Calculated properties

1. ordered Hf0.5Zr0.5S3 (space group Pm, no. 6): r2SCAN+rVV10 formation enthalpy -1.42 eV per atom